monoclinic NaHSO<sub>4</sub> (space group P2<sub>1</sub>/c), p-type transport | r2SCAN + SOC (remark: The holes are so heavy that they may hop rather than move in bands, which the calculation assumes) | Seebeck coefficient at 600 K (doping 1e+18 per cm³): 835 μV/K | Seebeck coefficient at 600 K (doping 1e+19 per cm³): 637 μV/K | Seebeck coefficient at 600 K (doping 1e+20 per cm³): 438 μV/K | Seebeck coefficient at 600 K (doping 1e+21 per cm³): 237 μV/K
trigonal BiCoRuO<sub>6</sub> (space group P312) | r2SCAN+U | magnetic moment: 0.23 μB/atom
rhombohedral Rb<sub>4</sub>LiNp<sub>3</sub>S<sub>8</sub> (space group R-3m) | r2SCAN+rVV10 | calculated whole band gap of the insulating spin: 2.87 eV
F-43m InAs(110) on R-3 CaSnO3(01-12) | r2SCAN+rVV10 with HSE06 band edges | valence offset (film less substrate): 2.87 eV | conduction offset (film less substrate): -1.64 eV